First-principles data

Formula	Space group	Case	Functional	Remark	Result
GaMoIr2	P4/mmm	-	DFT-r2SCAN	-	4p orbital population per Ga atom (occupied states) 2.3; gallium 4p band centre (filled states only, Fermi level at zero) -5.39 eV
MnCuF6	P-1	-	r2SCAN+U	-	largest sphere-integrated spin magnetic moment 2.51 μ_B
CoMg14SrO16	Pmmm	-	DFT-HSE06	-	maximum absolute site-projected moment within Co spheres 2.53 μ_B
Sn4PdRh3La2	P-4m2	-	DFT-r2SCAN	-	optical reflectivity R at 450 nm 38 %; optical reflectivity R at 550 nm 48 %; optical reflectivity R at 633 nm 46 %; optical reflectivity R at 650 nm 46 %
CrRh3	P63/mmc	-	DFT-r2SCAN	-	bulk elastic modulus 233 GPa
cubic SrMg (100)/monoclinic TiO (20-1) stack	-	-	r2SCAN+rVV10	-	work of separation (WoS) 1.40 J/m^2; shortest interatomic distance across the interface 2.09 Å; contact potential difference 0.59 eV
Ga3Ni4Ta	R-3m	-	DFT-r2SCAN	-	shear modulus 54.9 GPa; modulus of elasticity 150 GPa; Poisson's ratio σ 0.37; theoretical density 10.3 g/cm3; bulk modulus −V(∂P/∂V) 186 GPa; elastic anisotropy (universal index) 1.5
CdO (cadmium(II) oxide)	Fm-3m	Cd-site vacancy (VCd), at the allowed chemical potentials that minimize its formation energy	r2SCAN with HSE06 band edges	-	defect formation energy ΔHD,q (q = +2, EF = EV) 3.20 eV; defect formation energy ΔHD,q (q = +1, EF = EV) 3.68 eV; defect formation energy ΔHD,q (q = -2, EF = EV) 4.88 eV
InPOTeSe2	P1	-	r2SCAN+D3(BJ)-ATM	-	static dielectric constant κ 9.8
IrPSeS3	C2/m	-	r2SCAN+rVV10	-	bulk elastic modulus 40 GPa
hexagonal Tb (0001)/cubic TaN (100) stack	-	-	r2SCAN+rVV10	-	work of separation (WoS) 2.93 J/m^2; shortest interatomic distance across the interface 2.25 Å; contact potential difference 0.278 eV
Fe4CoPt3	P4/mmm	-	DFT-r2SCAN	-	highest magnetic moment on any atom 3.24 μ_B; spontaneous magnetization 1.68 T; magnitude of the spin polarization at the Fermi level 71 %; E(lowest non-FM order) − E(FM) 6 meV per magnetic atom
CeU4CN4	R-3m	-	DFT-r2SCAN	-	resistivity–mean free path product along the worst axis 22.1 ×10⁻¹⁶ Ω m²
Ca3Fe6Sn2O16	Pm	-	r2SCAN+U	-	elastic stiffness C46 -8.4 GPa
cubic YP (100)/hexagonal CrSb (10-10) stack	-	-	r2SCAN+rVV10	-	work of separation (WoS) 1.00 J/m^2; shortest interatomic distance across the interface 2.51 Å; contact potential difference -0.90 eV
a-Se82Ge13Sb5	-	-	r2SCAN+rVV10	a learned potential made the glass	phonon heat capacity Cv(500 K) in the harmonic approximation 0.305 J/(g K); phonon heat capacity Cv(600 K) in the harmonic approximation 0.307 J/(g K)
C2H2N6	P21/c	-	r2SCAN+rVV10	-	energy above the ground-state hull 412 meV atom⁻¹; cohesive energy per atom 4.61 eV per atom; theoretical density 1.95 g/cm3
IrNb5	Cmmm	-	DFT-PBEsol	-	density of states within about 0.2 eV of the Fermi energy 0.725 states/eV per atom; Voigt–Reuss–Hill shear modulus 74.66 GPa; E_VRH 200.7 GPa; VRH Poisson's ratio 0.344; polycrystalline longitudinal elastic wave velocity vl 5.391 km s⁻¹; transverse elastic wave velocity in the polycrystal 2.628 km s⁻¹
Th2NAsO	P3m1	+1% biaxial strain in the (0001) plane	DFT-r2SCAN	without LO-TO splitting	ω_max(Γ) 493 cm⁻¹
Ga3ZnTi5	P63/mcm	-	DFT-r2SCAN	-	rms group velocity of electrons at the Fermi energy 1.91 10⁵ m/s; ħω_p,a 1.35 eV; plasma frequency along the b axis 1.35 eV; plasma frequency for light polarized along c 2.84 eV
Sn7Mg12Sr2	P-6	-	DFT-r2SCAN	-	formation energy -0.37 eV per atom
Ca2GeO4 (calcium orthogermanate)	Pnma	-	DFT-r2SCAN	-	temperature coefficient of the conduction band edge at 300 K (fixed lattice) -0.30 meV/K; conduction band edge shift due to zero-point motion in a fixed cell -187 meV; electron–phonon renormalisation of the conduction band minimum at 300 K with fixed lattice parameters -232 meV
In2HgCu2S5	Cm	In on the Cu site (InCu), 2a (0, 0, 0)	r2SCAN with HSE06 band edges	further charges may be stable	ε(2+/+) − Ev 0.72 eV; Ec − ε(2+/+) 0.02 eV; ε(+/0) − Ev 0.74 eV; Ec − ε(+/0) 0.01 eV
GeO (germanium(II) oxide)	Pca21	substitutional As impurity at the Ge site (AsGe)	r2SCAN+rVV10 with HSE06 band edges	further charges may be stable	ε(+/-) − Ev 1.50 eV; Ec − ε(+/-) 1.21 eV; ε(-/3-) − Ev 1.56 eV; Ec − ε(-/3-) 1.15 eV